Simulation summary

According to r²SCAN + SOC, CsRbPtH$_{2}$ (cesium rubidium platinum hydride) (R3m) has a valence spin splitting of 130 meV and a conduction spin splitting of 16 meV. According to r²SCAN+rVV10, melt-quenched amorphous B$_{0.6}$Al$_{0.4}$O$_{1.5}$ (remark: a learned potential made the glass) has a density of 2.398 g/cm³, a Young's modulus of 65.014 GPa, a mean coordination of the cations of 3.650, a mean bond length of 1.588 Å and a formation energy of -2.772 eV/atom.